Computed values

Calculations on SrIn$_2$SnO$_6$ (#148) (T = 600 K) with r2SCAN yield a phonon frequency at 50% of cumulative κ$_{lat}$ (grain size 100 nm) of 74 cm-1 and a phonon frequency at 90% of cumulative κ$_{lat}$ (grain size 100 nm) of 179 cm-1.

With r2SCAN, we obtain for erbium orthotantalate (ErTaO$_4$) (#15) (T = 600 K) a phonon frequency at 50% of cumulative κ$_{lat}$ (grain size 100 nm) of 83 cm-1 and a phonon frequency at 90% of cumulative κ$_{lat}$ (grain size 100 nm) of 416 cm-1.

Calculations on CuFeO(PO$_4$) (#62) (T = 600 K) with r²SCAN+U yield a phonon frequency at 50% of cumulative κ$_{lat}$ (grain size 100 nm) of 76 cm-1 and a phonon frequency at 90% of cumulative κ$_{lat}$ (grain size 100 nm) of 254 cm-1.

With r²SCAN+U, we obtain for Li2CrVO4 (C2/m) (at 300 K) a phonon frequency at 50% of cumulative κ$_{lat}$ (grain size 100 nm) of 160 cm-1 and a phonon frequency at 90% of cumulative κ$_{lat}$ (grain size 100 nm) of 345 cm-1.

Calculations on Y$_2$O(CN$_2$)$_2$ (#15) (T = 600 K) with r2SCAN yield a phonon frequency at 50% of cumulative κ$_{lat}$ (grain size 100 nm) of 79 cm-1 and a phonon frequency at 90% of cumulative κ$_{lat}$ (grain size 100 nm) of 237 cm-1.

With r2SCAN, we obtain for InAlWO6 (P-31c) (300 K) a phonon frequency at 50% of cumulative κ$_{lat}$ (grain size 100 nm) of 90 cm-1 and a phonon frequency at 90% of cumulative κ$_{lat}$ (grain size 100 nm) of 250 cm-1.

Calculations on chalcopyrite MgSnSb$_2$ (T = 600 K) with r²SCAN+rVV10 yield a phonon frequency at 50% of cumulative κ$_{lat}$ (grain size 100 nm) of 34 cm-1 and a phonon frequency at 90% of cumulative κ$_{lat}$ (grain size 100 nm) of 77 cm-1.

Calculations on Zn$_3$B$_7$O$_{13}$F boracite (T = 600 K) with r2SCAN yield a phonon frequency at 50% of cumulative κ$_{lat}$ (grain size 100 nm) of 83 cm-1 and a phonon frequency at 90% of cumulative κ$_{lat}$ (grain size 100 nm) of 630 cm-1.